MgHg6Se5Te2 (R3m) / MACE-MPA-0 (machine-learned potential) / unit cell volume (hexagonal axes) 1364 Å³ / number of formula units Z 3